{"compound": "KLi₂SbI₆", "space_group": "R3̄", "method": "r2SCAN+rVV10", "energy above hull (E_hull) [meV atom⁻¹]": 26, "E_coh [eV atom⁻¹]": 2.58, "density [g/cm^3]": 3.99, "formation energy per atom including spin-orbit coupling [eV atom⁻¹]": -0.996}
{"compound": "YTiO3Br", "space_group": "C2/m", "method": "DFT (r2SCAN)", "energy above hull (E_hull) [meV atom⁻¹]": 0.0, "E_coh [eV atom⁻¹]": 6.39, "density [g/cm^3]": 4.65}
{"compound": "C₁₂H₁₂CoN₁₀O₁₀S₂", "space_group": "P1̄", "method": "r2SCAN+rVV10", "energy above hull (E_hull) [meV atom⁻¹]": 451, "E_coh [eV atom⁻¹]": 4.64, "density [g/cm^3]": 1.94}
{"compound": "K2PoCl6", "space_group": "P21/c", "method": "r2SCAN+rVV10", "energy above hull (E_hull) [meV atom⁻¹]": 0.0, "E_coh [eV atom⁻¹]": 2.96, "density [g/cm^3]": 3.14, "formation energy per atom including spin-orbit coupling [eV atom⁻¹]": -1.548}
{"compound": "Mo4O11", "space_group": "Cc", "method": "r2SCAN+U", "energy above hull (E_hull) [meV atom⁻¹]": 4, "density [g/cm^3]": 4.03}
{"compound": "La₇MnCl₁₂", "space_group": "R3̄", "method": "r2SCAN+rVV10", "energy above hull (E_hull) [meV atom⁻¹]": 95, "E_coh [eV atom⁻¹]": 4.66, "density [g/cm^3]": 3.76}
{"compound": "Na2AgBr3", "space_group": "Immm", "method": "r2SCAN+rVV10", "energy above hull (E_hull) [meV atom⁻¹]": 10, "E_coh [eV atom⁻¹]": 2.98, "density [g/cm^3]": 4.38}
{"compound": "Rb₂Ac₂ZrS₆", "space_group": "C2/m", "method": "r2SCAN+rVV10", "energy above hull (E_hull) [meV atom⁻¹]": 75, "E_coh [eV atom⁻¹]": 5.11, "density [g/cm^3]": 4.27, "formation energy per atom including spin-orbit coupling [eV atom⁻¹]": -2.042}
{"compound": "KEuO₂", "space_group": "P6₃/mmc", "method": "DFT (r2SCAN)", "energy above hull (E_hull) [meV atom⁻¹]": 5, "E_coh [eV atom⁻¹]": 4.73, "density [g/cm^3]": 5.49, "expt.": "KEuO2 (α-NaFeO2 type, R-3m): density = 5.47 g/cm³ (powder, directly measured, not X-ray density)"}
{"compound": "Y₂UPuO₈", "space_group": "Pmmm", "method": "DFT (r2SCAN)", "energy above hull (E_hull) [meV atom⁻¹]": 11, "E_coh [eV atom⁻¹]": 7.00, "density [g/cm^3]": 8.64, "formation energy per atom including spin-orbit coupling [eV atom⁻¹]": -3.713}
{"compound": "AgScGeS3", "space_group": "Pnma", "method": "DFT (r2SCAN)", "energy above hull (E_hull) [meV atom⁻¹]": 83, "E_coh [eV atom⁻¹]": 4.26, "density [g/cm^3]": 4.26}
{"compound": "Na3Sc3SnSe8", "space_group": "R-3m", "method": "r2SCAN+rVV10", "energy above hull (E_hull) [meV atom⁻¹]": 18, "E_coh [eV atom⁻¹]": 4.29, "density [g/cm^3]": 4.38, "formation energy per atom including spin-orbit coupling [eV atom⁻¹]": -1.547}
{"compound": "K₂CeTe₃O₁₂", "space_group": "R3̄m", "method": "DFT (r2SCAN)", "energy above hull (E_hull) [meV atom⁻¹]": 41, "E_coh [eV atom⁻¹]": 4.28, "density [g/cm^3]": 4.51, "formation energy per atom including spin-orbit coupling [eV atom⁻¹]": -1.682}
{"compound": "Sr₂MgCu", "space_group": "Amm2", "method": "DFT (r2SCAN)", "energy above hull (E_hull) [meV atom⁻¹]": 111, "E_coh [eV atom⁻¹]": 2.27, "density [g/cm^3]": 3.22}
{"compound": "Ni₂MnSbO₆", "space_group": "P1", "method": "r2SCAN+U", "energy above hull (E_hull) [meV atom⁻¹]": 34, "density [g/cm^3]": 6.16, "formation energy per atom including spin-orbit coupling [eV atom⁻¹]": -1.570}
{"compound": "Y₆PdBr₁₀", "space_group": "P1̄", "method": "r2SCAN+rVV10", "energy above hull (E_hull) [meV atom⁻¹]": 14, "E_coh [eV atom⁻¹]": 4.47, "density [g/cm^3]": 4.57}
{"compound": "CrV2Cl6", "space_group": "P-1", "method": "r2SCAN+U+rVV10", "energy above hull (E_hull) [meV atom⁻¹]": 6, "density [g/cm^3]": 3.10}
{"compound": "C6H6CdINO3", "space_group": "P-1", "method": "r2SCAN+rVV10", "energy above hull (E_hull) [meV atom⁻¹]": 163, "E_coh [eV atom⁻¹]": 4.73, "density [g/cm^3]": 2.78, "formation energy per atom including spin-orbit coupling [eV atom⁻¹]": -0.479}
{"compound": "C₁₇H₁₃NO₃", "space_group": "P1̄", "method": "r2SCAN+rVV10", "energy above hull (E_hull) [meV atom⁻¹]": 192, "E_coh [eV atom⁻¹]": 5.31, "density [g/cm^3]": 1.51}
{"compound": "In2CrVO6", "space_group": "R3", "method": "r2SCAN+U", "energy above hull (E_hull) [meV atom⁻¹]": 46, "density [g/cm^3]": 6.37}
{"compound": "Na2LuWO4(PO4)", "space_group": "Ibca", "method": "DFT (r2SCAN)", "energy above hull (E_hull) [meV atom⁻¹]": 21, "E_coh [eV atom⁻¹]": 5.86, "density [g/cm^3]": 5.13, "formation energy per atom including spin-orbit coupling [eV atom⁻¹]": -2.739}
{"compound": "P₄O₇S", "space_group": "P1̄", "method": "r2SCAN+rVV10", "energy above hull (E_hull) [meV atom⁻¹]": 80, "E_coh [eV atom⁻¹]": 4.82, "density [g/cm^3]": 2.46}
{"compound": "C₂H₈Br₂N₂Zn", "space_group": "Ima2", "method": "r2SCAN+rVV10", "energy above hull (E_hull) [meV atom⁻¹]": 73, "E_coh [eV atom⁻¹]": 3.67, "density [g/cm^3]": 2.84}
{"compound": "Cs4TlNp3O12", "space_group": "Im-3m", "method": "DFT (r2SCAN)", "energy above hull (E_hull) [meV atom⁻¹]": 36, "E_coh [eV atom⁻¹]": 5.15, "density [g/cm^3]": 7.53, "formation energy per atom including spin-orbit coupling [eV atom⁻¹]": -2.578}